CuMnHfSe4 (No. 74) was studied in DFT (r2SCAN), where its G equals 24.5 GPa, its elastic modulus (E) equals 65.8 GPa, its Poisson's ratio (μ) equals 0.34, its crystal density equals 6.56 g/cc, its bulk modulus B equals 69.5 GPa and its AU equals 0.79.
SnIr3Te5 (No. 10) was studied in DFT (r2SCAN), where its G equals 57 GPa and its elastic modulus (E) equals 147 GPa.
Pb2FeMoO6 (No. 12) was studied in r2SCAN+U, where its G equals 68 GPa and its elastic modulus (E) equals 180 GPa.
LiRuO2 (C2/m) was studied in DFT (r2SCAN), where its G equals 56 GPa and its elastic modulus (E) equals 146 GPa.
Within DFT (r2SCAN), La8Ge5Bi (No. 82) is found to have a G of 28.7 GPa, an elastic modulus (E) of 72.7 GPa, a Poisson's ratio (μ) of 0.26, a crystal density of 6.56 g/cc, a bulk modulus B of 51.5 GPa and an AU of 0.17.
Within DFT (r2SCAN), Ba3Pt2O7 (No. 9) is found to have a G of 33 GPa and an elastic modulus (E) of 86 GPa.
Within DFT (r2SCAN), SrBiVO5 (No. 2) is found to have a G of 26.7 GPa, an elastic modulus (E) of 65.9 GPa, a Poisson's ratio (μ) of 0.23, a crystal density of 5.59 g/cc, a bulk modulus B of 38.7 GPa and an AU of 2.8.
Sc2NiRh3 (No. 166) was studied in DFT (r2SCAN), where its G equals 74.4 GPa, its elastic modulus (E) equals 196 GPa, its Poisson's ratio (μ) equals 0.32, its crystal density equals 8.19 g/cc, its bulk modulus B equals 181 GPa and its AU equals 0.42.
C16H22Ce2O14P4 (No. 2) was studied in r2SCAN+rVV10, where its G equals 14.1 GPa, its elastic modulus (E) equals 37.1 GPa, its Poisson's ratio (μ) equals 0.31, its crystal density equals 2.43 g/cc, its bulk modulus B equals 30.4 GPa and its AU equals 1.3.
Within DFT (r2SCAN), Ca2NiRh2 (No. 71) is found to have a G of 36.3 GPa, an elastic modulus (E) of 96.0 GPa, a Poisson's ratio (μ) of 0.32, a crystal density of 5.90 g/cc, a bulk modulus B of 86.0 GPa and an AU of 0.94.
Na6WO6 (No. 148) was studied in DFT (r2SCAN), where its G equals 37 GPa and its elastic modulus (E) equals 90 GPa.
Within DFT (r2SCAN), Mg2Ni5CuB2 (P4/mbm) is found to have a G of 70.7 GPa, an elastic modulus (E) of 186 GPa, a Poisson's ratio (μ) of 0.31, a crystal density of 6.66 g/cc, a bulk modulus B of 166 GPa and an AU of 1.4.